First-principles data

1. tetragonal SrHfO3 [I4/mcm]: GGA-PBE volume of the unit cell (Z = 4) 279.1 Å³, volume per atom 13.96 Å³
2. Nb5TcNi2B6 [Cm]: GGA-PBEsol volume of the unit cell (Z = 2) 301.6 Å³, volume per atom 10.77 Å³